bilayer with WSeS on top of PtTeS by r²SCAN+rVV10 with HSE06 band edges (remark: this method failed a lab check: barrier for holes) → hole barrier from the lower sheet into the upper -0.518 eV